Computed values

| Compound | Space group | Method | Width of hyperbolic range [eV] | Mean interband ε2 from 800 to 2500 nm |
|---|---|---|---|---|
| PdPtSr2Zn | Imm2, No. 44 | r2SCAN | 0.00 | 21 |
| Ga5La5Rh2 | C2/m, No. 12 | r2SCAN | 0.00 | 42 |
| Sr2Ca3Pt2 | C2/m | r2SCAN | 0.00 | 35 |
| YScGa2 | Amm2 | r2SCAN | 0.00 | 24 |